We ran SevenNet-l3i5 (machine-learned potential) on Ba2Sr3CdO6 (Pmm2) and found that its unit cell volume is 221.2 Å³, its number of atoms in the cell is 12 and its volume per atom is 18.43 Å³.

We ran PBE on CoWP (Pnma) and found that its unit cell volume is 146.3 Å³ and its number of atoms in the cell is 12.

We ran LDA on Tl3NSeS2 (Cm) and found that its unit cell volume is 312.8 Å³ and its number of atoms in the cell is 14.

When CaAu3BiF2 (P4mm) is calculated with r2SCAN, the unit cell volume is 1264 Å³, the number of formula units Z is 10 and the volume per atom is 18.06 Å³.

We ran SevenNet-l3i5 (machine-learned potential) on LiV2O4 (P2_1/m) and found that its unit cell volume is 166.8 Å³ and its number of atoms in the cell is 14.

When BaLa2Sc2O7 (P4_2/mnm) is calculated with r2SCAN, the unit cell volume (48 atoms) is 700.8 Å³ and the volume per atom is 14.60 Å³.

We ran optB88-vdW on TiSnS4 (P-6m2) and found that its unit cell volume (6 atoms) is 126.5 Å³.

When TiNb2O7 (Cm) is calculated with r2SCAN, the unit cell volume is 802.8 Å³, the number of formula units Z is 6 and the volume per atom is 13.38 Å³.

We ran HSE06 on LiMn2CuP2 (P-4m2) and found that its unit cell volume is 96.06 Å³ and its number of formula units Z is 1.

We ran PET-MAD-S 1.6 (machine-learned potential) on HgGe3C2 (P3m1) and found that its unit cell volume (6 atoms) is 101.1 Å³.

When Nb3CoBi (P2_1/m) is calculated with PET-OMat-S (machine-learned potential), the unit cell volume (Z = 2) is 189.3 Å³ and the volume per atom is 18.93 Å³.

We ran r2SCAN on C40 TaSi2 (P6222) and found that its unit cell volume (9 atoms) is 129.7 Å³ and its volume per atom is 14.41 Å³.

We ran r2SCAN on Na2ZnSiTe4 (I-4) and found that its unit cell volume (16 atoms) is 525.7 Å³.

When CuAl (P-6m2) is calculated with PET-OMat-S (machine-learned potential), the unit cell volume is 27.07 Å³, the number of atoms in the cell is 2 and the volume per atom is 13.54 Å³.

We ran MACE-MPA-0+D3(BJ) (machine-learned potential) on ZnCdAl4O8 (F-43m) and found that its unit cell volume (56 atoms) is 563.7 Å³ and its volume per atom is 10.07 Å³.

We ran BEEF-vdW on YO2 (C2/m) and found that its unit cell volume is 159.4 Å³ and its number of atoms in the cell is 12.

When LuSe (P63/mmc) is calculated with PBEsol, the unit cell volume (8 atoms) is 172.6 Å³.

When Cd4MgSe2Te3 (R3m) is calculated with vdW-DF, the unit cell volume (hexagonal axes) is 1033 Å³ and the number of atoms in the cell is 30.

When Ge3Si (P3m1) is calculated with GFN1-xTB (tight binding), the unit cell volume is 189.6 Å³, the number of formula units Z is 2 and the volume per atom is 23.70 Å³.

We ran r2SCAN on Tl2SiCl6 (Fm-3m) and found that its unit cell volume is 917.3 Å³, its number of formula units Z is 4 and its volume per atom is 25.48 Å³.

We ran PBE on monoclinic ZrO2 (P21/c) and found that its unit cell volume (12 atoms) is 143.0 Å³ and its volume per atom is 11.92 Å³.

We ran r2SCAN on Ga2Se2Te (I41md) and found that its unit cell volume (20 atoms) is 582.5 Å³ and its volume per atom is 29.13 Å³.

We ran r²SCAN+SOC on Si3C2Sn (P3m1) and found that its unit cell volume is 183.1 Å³, its number of atoms in the cell is 12 and its volume per atom is 15.26 Å³.

We ran r2SCAN on SrHN (I4mm) and found that its unit cell volume is 85.89 Å³ and its number of formula units Z is 2.